Computed values

Within DFT (r2SCAN), perite PbBiO2Cl (at 300 K) is found to have a κ_lat (a axis) of 3.5 W m⁻¹ K⁻¹, a lattice thermal conductivity along the b axis of 0.83 W m⁻¹ K⁻¹ and a lattice thermal conductivity along the c axis of 3.7 W m⁻¹ K⁻¹.
Mg2GeO4 (magnesium orthogermanate) (Imma, orthorhombic) (at 300 K) was studied in DFT (r2SCAN), where its κ_lat (a axis) equals 18 W m⁻¹ K⁻¹, its lattice thermal conductivity along the b axis equals 23 W m⁻¹ K⁻¹ and its lattice thermal conductivity along the c axis equals 20 W m⁻¹ K⁻¹.
SrDy2O4 (Pnma, orthorhombic) (at 300 K) was studied in DFT (r2SCAN), where its κ_lat (a axis) equals 3.0 W m⁻¹ K⁻¹, its lattice thermal conductivity along the b axis equals 7.5 W m⁻¹ K⁻¹ and its lattice thermal conductivity along the c axis equals 3.0 W m⁻¹ K⁻¹.
Within DFT (r2SCAN), LiCaAlF6 (lithium calcium aluminum fluoride) (P-31c, trigonal) (at 300 K) is found to have a κ_lat (a axis) of 4.5 W m⁻¹ K⁻¹, a lattice thermal conductivity along the b axis of 4.5 W m⁻¹ K⁻¹ and a lattice thermal conductivity along the c axis of 4.9 W m⁻¹ K⁻¹. Measurements on it find a thermal conductivity of 5.5 W/(m K) (single crystal) and a thermal conductivity of 5.1 W/(m K) (colquiriite, single crystal, along c, undoped).
CaGd2O4 (Pnma) (at 300 K) was studied in DFT (r2SCAN), where its κL equals 2.4 W m⁻¹ K⁻¹, its lattice contribution to thermal conductivity in the isotopically pure limit equals 2.4 W m⁻¹ K⁻¹, its polycrystalline lattice thermal conductivity (100 nm grain size) equals 2.1 W m⁻¹ K⁻¹, its lattice component of thermal diffusivity equals 0.98 mm²/s, its CV equals 2.48 MJ/(m³ K) and its anharmonic phonon linewidth as a percentage of phonon frequency (weighted by heat capacity) equals 4.5.
Within DFT (r2SCAN), Ba6Re2ON6 (R-3, rhombohedral) (at 300 K) (remark: metallic, and in good metals electrons carry most of the heat; the lattice part leaves out scattering by electrons, so may be too high) is found to have a κL of 1.6 W m⁻¹ K⁻¹, a lattice contribution to thermal conductivity in the isotopically pure limit of 1.6 W m⁻¹ K⁻¹, a polycrystalline lattice thermal conductivity (100 nm grain size) of 1.2 W m⁻¹ K⁻¹, a lattice component of thermal diffusivity of 0.96 mm²/s, a CV of 1.62 MJ/(m³ K) and an anharmonic phonon linewidth as a percentage of phonon frequency (weighted by heat capacity) of 4.6.
Ba2La2CoTe2O12 (R-3, rhombohedral) (at 300 K) was studied in r²SCAN+U, where its κ_lat (a axis) equals 2.6 W m⁻¹ K⁻¹, its lattice thermal conductivity along the b axis equals 2.6 W m⁻¹ K⁻¹ and its lattice thermal conductivity along the c axis equals 2.2 W m⁻¹ K⁻¹.
Within DFT (r2SCAN), TiRuIrGa (F-43m, cubic) (at 600 K) is found to have a κL of 8.0 W m⁻¹ K⁻¹, a lattice contribution to thermal conductivity in the isotopically pure limit of 8.2 W m⁻¹ K⁻¹, a polycrystalline lattice thermal conductivity (100 nm grain size) of 6.1 W m⁻¹ K⁻¹, a lattice component of thermal diffusivity of 2.8 mm²/s, a CV of 2.90 MJ/(m³ K) and an anharmonic phonon linewidth as a percentage of phonon frequency (weighted by heat capacity) of 0.89.